With r2SCAN with HSE06 band edges, we obtain for tellurium replacing antimony in Ti<sub>2</sub>FePtSb<sub>2</sub> [I-42d] (remark: further charges may be stable) a (0/1+) charge transition level above the VBM of 1.58 eV and a donor ionization energy (0/1+) of 0.01 eV.
Calculations on PdVS<sub>2</sub> [R-3m] with r2SCAN with spin–orbit coupling yield an orbital moment μ<sub>L</sub> of Pd for spins parallel to the a axis of 0.003 μ_B and an orbital moment μ<sub>L</sub> of V for spins parallel to the a axis of -0.008 μ_B.